Simulation summary

At the r2SCAN+rVV10 level, KPbTbBr$_6$ (P-31c) shows a conduction-band effective mass parallel to the ab plane of 4.3 m₀ and an effective mass of electrons along the crystallographic c axis of 4.7 m₀.
At the r2SCAN+U level, LaCrF$_7$ (P2$_1$/c) shows an electron m* (∥ a) of 12 m₀ and an electron effective mass along the b axis of 27 m₀.
At the r2SCAN level, LiNpMo$_2$O$_8$ (C2) shows an electron effective mass at 10° from the normal to the ab plane of 1.2 m₀ and a m$_e$* (10° from [100]) of 2.2 m₀.
According to r2SCAN, FrSbO(OH)4 (P-1) has an electron effective mass m$_e$* at 21° to [01−1] of 0.41 m₀, an electron effective mass m$_e$* at 13° to [1−1−1] of 0.46 m₀ and an electron effective mass m$_e$* at 17° to [110] of 0.49 m₀.
According to r2SCAN, CaNb$_3$O$_6$ (Immm) has an electron effective mass along the b axis of 1.2 m₀, an electron m* (∥ a) of 1.8 m₀ and an effective mass of electrons along the crystallographic c axis of 2.6 m₀.
According to r2SCAN+rVV10, C$_{12}$H$_{26}$N$_2$O$_{10}$ (P-1) has an electron m* (∥ a) of 2.6 m₀ and an electron effective mass m$_e$* at 18° to [1−1−1] of 23 m₀.
According to r2SCAN+rVV10, cadmium telluride (P4$_2$/mnm) has a conduction-band effective mass parallel to the ab plane of 0.12 m₀ and an effective mass of electrons along the crystallographic c axis of 0.10 m₀. Experiment gives CdTe (F-43m) an electron mass of 0.098 m_e (polaron mass, cyclotron resonance). Experiment gives CdTe (zincblende, F-43m) an electron mass of 0.11 m_e (300 K).
At the r2SCAN level, K$_2$BaBe$_2$H$_8$ (R-3m) shows a conduction-band effective mass parallel to the ab plane of 0.84 m₀ and an effective mass of electrons along the crystallographic c axis of 0.44 m₀.
At the r2SCAN level, barium orthogermanate (P2$_1$/m) shows an electron effective mass along the b axis of 0.41 m₀, an effective mass of electrons at an angle of 7° to the normal of the (100) plane of 0.45 m₀ and an effective mass of electrons at an angle of 7° to the crystallographic c axis of 0.52 m₀.
At the r2SCAN+rVV10 level, calcium phosphide (P-3m1) shows a conduction-band effective mass parallel to the ab plane of 0.93 m₀ and an effective mass of electrons along the crystallographic c axis of 0.67 m₀.
At the r2SCAN+rVV10 level, C20H22CuN4O8 (P-1) shows a m$_e$* (2° from [100]) of 45 m₀.
At the r2SCAN level, Cs$_2$CuF$_4$ (I4/mmm) shows a conduction-band effective mass parallel to the ab plane of 10 m₀.